[r²SCAN+rVV10] C10H11ClN2OS [P-1]: cell volume V = 534.6 Å³, number of atoms in the cell = 52
[PBEsol] tetragonal lanthanum disilicide [I4/mmm, No. 139]: cell volume V = 147.3 Å³, number of atoms in the cell = 6
[PET-OMAD-S (machine-learned potential)] BaMgH4 [Cmcm]: cell volume V = 311.0 Å³, number of atoms in the cell = 24
[RPBE] CsCl-type cesium bromide: cell volume V (Z = 1) = 95.98 Å³
[PBE+U] MnFeNi4O8 [F-43m]: cell volume V (56 atoms) = 589.1 Å³
[PET-MAD-S 1.6 (machine-learned potential)] tetragonal AgLaNb2O7 [I-4m2, No. 119]: cell volume V = 322.2 Å³, number of atoms in the cell = 22, volume per atom = 14.65 Å³
[PBE] tetragonal In2GaSb3 [I-4m2, No. 119]: cell volume V = 411.7 Å³, number of atoms in the cell = 12, volume per atom = 34.31 Å³
[SevenNet-l3i5 (machine-learned potential)] orthorhombic Co3Pt3NiSn [Amm2, No. 38]: cell volume V (Z = 2) = 226.3 Å³
[r²SCAN+rVV10] LiCo2IO6 [R3]: cell volume V (hexagonal axes) = 290.6 Å³, number of formula units Z = 3, volume per atom = 9.685 Å³
[r²SCAN] trigonal Ba2MgS3 [P-3m1, No. 164]: cell volume V (Z = 1) = 164.4 Å³
[PET-OMat-S (machine-learned potential)] tetragonal Pd8Si3Ge [I4mm, No. 107]: cell volume V = 363.1 Å³, number of atoms in the cell = 24
[PBEsol] TaIr5 [C2/m]: cell volume V (Z = 2) = 174.1 Å³